Computed values

Formula & Symmetry & Theory & Result \\
\hline
Hf2Si & #194 & r²SCAN & ρ × λ (worst axis) 50.7 ×10⁻¹⁶ Ω m² \\
La2YAl3 & Cmmm & r²SCAN & ρ × λ (worst axis) 35.0 ×10⁻¹⁶ Ω m² \\
SrAu6Ge4 & #121 & r²SCAN & ρ × λ (worst axis) 24.1 ×10⁻¹⁶ Ω m² \\
YCu2Zn4 & #139 & r²SCAN & ρ × λ (worst axis) 14.4 ×10⁻¹⁶ Ω m² \\
La12Al5Sn & Immm & r²SCAN & ρ × λ (worst axis) 58.6 ×10⁻¹⁶ Ω m²; spin polarization of the current 13 % \\
ScTi2Rh3 & P4/mmm & r²SCAN & ρ × λ (worst axis) 12.0 ×10⁻¹⁶ Ω m² \\
BaNi2Rh & #59 & r²SCAN & ρ × λ (worst axis) 162 ×10⁻¹⁶ Ω m² \\
LaYbSe3 & #63 & r²SCAN+rVV10 & ρ × λ (worst axis) 385 ×10⁻¹⁶ Ω m² \\
IrSnAs & #14 & r²SCAN & ρ × λ (worst axis) 36.8 ×10⁻¹⁶ Ω m² \\
Ca3Rh6P5 & Pmmn & r²SCAN & ρ × λ (worst axis) 42.8 ×10⁻¹⁶ Ω m² \\
YAu6Sn & #12 & r²SCAN & ρ × λ (worst axis) 27.3 ×10⁻¹⁶ Ω m² \\
Sc2NiZn & #123 & r²SCAN & ρ × λ (worst axis) 13.1 ×10⁻¹⁶ Ω m² \\
CePt2Zn & #194 & r²SCAN & ρ × λ (worst axis) 24.3 ×10⁻¹⁶ Ω m² \\
Au4Sn & #12 & r²SCAN & ρ × λ (worst axis) 14.4 ×10⁻¹⁶ Ω m² \\
La2RhZn & #11 & r²SCAN & ρ × λ (worst axis) 23.2 ×10⁻¹⁶ Ω m² \\
MnPd6Zn5 & Cmmm & r²SCAN & ρ × λ (worst axis) 32.5 ×10⁻¹⁶ Ω m² \\
Mo2CrPd8 & #12 & r²SCAN & ρ × λ (worst axis) 21.3 ×10⁻¹⁶ Ω m² \\
MgTi4GaC2 & #187 & r²SCAN & ρ × λ (worst axis) 46.9 ×10⁻¹⁶ Ω m² \\
Ag6RuCl12 & #148 & r²SCAN+rVV10 & ρ × λ (worst axis) 965 ×10⁻¹⁶ Ω m²; spin polarization of the current -1 % \\
Y2Al2Ge3 & #12 & r²SCAN & ρ × λ (worst axis) 42.0 ×10⁻¹⁶ Ω m² \\
UCu4Al8 & #139 & r²SCAN & ρ × λ (worst axis) 24.3 ×10⁻¹⁶ Ω m² \\
YAu & Pnma & r²SCAN & ρ × λ (worst axis) 21.9 ×10⁻¹⁶ Ω m² \\
Mg5Pd3 & #189 & r²SCAN & ρ × λ (worst axis) 11.9 ×10⁻¹⁶ Ω m² \\
YCoGa3Ge & #107 & r²SCAN & ρ × λ (worst axis) 84.0 ×10⁻¹⁶ Ω m² \\
Sc2Mg2Ru & I4/mmm & r²SCAN & ρ × λ (worst axis) 19.0 ×10⁻¹⁶ Ω m² \\
UAsS & #129 & r²SCAN & ρ × λ (worst axis) 229 ×10⁻¹⁶ Ω m²; spin polarization of the current -82 % \\
Ba6Ag5 & #71 & r²SCAN & ρ × λ (worst axis) 24.6 ×10⁻¹⁶ Ω m² \\
Sr2ZnAl & #11 & r²SCAN & ρ × λ (worst axis) 60.5 ×10⁻¹⁶ Ω m²; spin polarization of the current 23 % \\
Sc6NiRh & I4/mmm & r²SCAN & ρ × λ (worst axis) 25.2 ×10⁻¹⁶ Ω m²; spin polarization of the current 8 % \\
Hf4CuIn & #123 & r²SCAN & ρ × λ (worst axis) 28.4 ×10⁻¹⁶ Ω m² \\
Sr2NiCu3Sn4 & #115 & r²SCAN & ρ × λ (worst axis) 38.7 ×10⁻¹⁶ Ω m² \\
Y3Zn7Ga4 & #12 & r²SCAN & ρ × λ (worst axis) 38.0 ×10⁻¹⁶ Ω m² \\